Sn2AlSr3 (Pnma) by r²SCAN → average partial charge on strontium by Bader partitioning 1.32 e, average partial charge on aluminum by Bader partitioning 0.09 e, average partial charge on tin by Bader partitioning -2.03 e
Zn2MgLa2 (P4/mbm) by r²SCAN → average partial charge on lanthanum by Bader partitioning 1.16 e, average partial charge on magnesium by Bader partitioning 0.64 e, average partial charge on zinc by Bader partitioning -1.48 e
SrNiGa2 (Cmcm) by r²SCAN → average partial charge on strontium by Bader partitioning 1.33 e, average partial charge on nickel by Bader partitioning -0.72 e, average partial charge on gallium by Bader partitioning -0.31 e
GaSiS3 (P-31m) by r²SCAN+rVV10 → average partial charge on gallium by Bader partitioning 1.33 e, average partial charge on silicon by Bader partitioning 2.00 e, average partial charge on sulfur by Bader partitioning -1.11 e
Sc2Co3Ga5 (Ibam) by r²SCAN → average partial charge on scandium by Bader partitioning 1.58 e, average partial charge on cobalt by Bader partitioning -0.66 e, average partial charge on gallium by Bader partitioning -0.24 e
InNbTaC (P-3m1) by r²SCAN → average partial charge on tantalum by Bader partitioning 1.26 e, average partial charge on niobium by Bader partitioning 1.21 e, average partial charge on indium by Bader partitioning -0.51 e, average partial charge on carbon by Bader partitioning -1.96 e
MoMn2CaBa4O12 (R3m) by r²SCAN+U → average partial charge on barium by Bader partitioning 1.62 e, average partial charge on calcium by Bader partitioning 1.56 e, average partial charge on manganese by Bader partitioning 1.94 e, average partial charge on molybdenum by Bader partitioning 2.85 e, average partial charge on oxygen by Bader partitioning -1.23 e
K5Cs2O2Br3 (I4/mmm) by r²SCAN+rVV10 → average partial charge on cesium by Bader partitioning 0.78 e, average partial charge on potassium by Bader partitioning 0.80 e, average partial charge on oxygen by Bader partitioning -1.50 e, average partial charge on bromine by Bader partitioning -0.84 e
Al2Ni7Ca3 (R-3m) by r²SCAN → average partial charge on calcium by Bader partitioning 1.29 e, average partial charge on nickel by Bader partitioning -1.00 e, average partial charge on aluminum by Bader partitioning 1.58 e
Cs2In2Cl5 (Imma) by r²SCAN+rVV10 → average partial charge on cesium by Bader partitioning 0.88 e, average partial charge on indium by Bader partitioning 0.98 e, average partial charge on chlorine by Bader partitioning -0.75 e
Ni2Mg3Ge3 (Cmcm) by r²SCAN → average partial charge on magnesium by Bader partitioning 1.61 e, average partial charge on nickel by Bader partitioning -0.83 e, average partial charge on germanium by Bader partitioning -1.06 e
Ga4Rh2LaSr (Amm2) by r²SCAN → average partial charge on strontium by Bader partitioning 1.33 e, average partial charge on lanthanum by Bader partitioning 1.44 e, average partial charge on rhodium by Bader partitioning -1.20 e, average partial charge on gallium by Bader partitioning -0.10 e